First-principles data

| compound | symmetry | theory | cell volume [Å³] | number of formula units Z |
|---|---|---|---|---|
| barium monosilicide (BaSi) | Cmcm | DFT (PBEsol) | 240.3 | 4 |